Simulation summary

hexagonal ScMn6GaSn5 [P-6m2, no. 187] | r²SCAN | n(Ga 4p) per atom summed over filled states 2.7 | centre of gravity of the occupied Ga 4p states with respect to the Fermi energy -3.06 eV | n(Sn 5s) per atom summed over filled states 1.5 | centre of gravity of the occupied Sn 5s states with respect to the Fermi energy -7.67 eV | n(Sn 5p) per atom summed over filled states 3.0 | centre of gravity of the occupied Sn 5p states with respect to the Fermi energy -3.31 eV
tetragonal AmOBr [P4/nmm, no. 129], 600 K | r²SCAN+rVV10 | cubic anharmonic force as a percentage of the harmonic force at classical thermal displacements 22 | percent of heat-carrying phonon scattering due to four-phonon processes 20 | percentage of κ_lat carried by phonon coherences 4
monoclinic TlGaSe2 | r²SCAN | ΔEf -0.69 eV atom⁻¹
orthorhombic MgGaON [Pca21, no. 29] | r²SCANh | electronic dielectric constant 3.87 | lowest optical phonon frequency ω_opt(Γ) 141 cm-1 | highest Γ-point phonon frequency including LO–TO splitting 763 cm-1
triclinic C16H11ClO [P1, no. 1], (001)-plane biaxial strain: -1% | HSE06+D3(BJ) | calculated bandgap energy 3.04 eV
rhombohedral Au2GeBi [R3m, no. 160] | r²SCAN | N(EF) with SOC 0.43 per eV per atom
monoclinic C2HgN2S2 [C2/m, no. 12], external pressure of 1 GPa | HSE06+D3 | lowest zone-centre optic mode frequency (negative when imaginary) 15.84 cm-1
hexagonal Rh7B3 [P63mc, no. 186] | r²SCAN | rigidity modulus 68.6 GPa | Young's modulus (Y) 189 GPa | Poisson's ratio σ 0.38 | D_calc 10.8 g/cm3 | modulus of hydrostatic compression 258 GPa | universal elastic anisotropy index 0.50 [experiment: density 10.823 g/cm³ (X-ray)]
tetragonal La4Ni [I4/m, no. 87] | r²SCAN | intraband plasma frequency 2.70 eV | √⟨v_F²⟩ 3.04 ×10⁵ m/s | ρ0λ product 22.0 ×10⁻¹⁶ Ω m² | ωp,min 2.68 eV | ωp,max 2.75 eV | resistivity scaling figure of merit ρλ for the best axis 20.1 ×10⁻¹⁶ Ω m²
BP (001) covered by TaGe2 | r²SCAN with HSE06 band edges (remark: this method failed a lab check: a barrier's change between two contacts on one III–V crystal; this method failed a lab check: a barrier's change between two nitrides or other such compounds on Si or Ge) | n-type barrier height 1.28 eV | p-type barrier height 0.67 eV
rhombohedral Rh4GaSi3 [R3, no. 146] | r²SCAN | Ga-site Vzz -4.65 ×10²¹ V/m² | asymmetry parameter η of the Ga EFG tensor 0.00 | Ga quadrupolar coupling constant CQ (absolute value) 19.2 MHz | highest pure quadrupole resonance frequency of gallium 9.60 MHz | Si-site Vzz -2.80 ×10²¹ V/m² | asymmetry parameter η of the Si EFG tensor 0.04
SrH2PbO2BrCl [Cm], +3% uniaxial strain along [100], other dimensions held | r²SCAN | energy relative to the unstrained structure 2.442 meV atom⁻¹ | uniaxial stress (+ tensile, − compressive) 1.316 GPa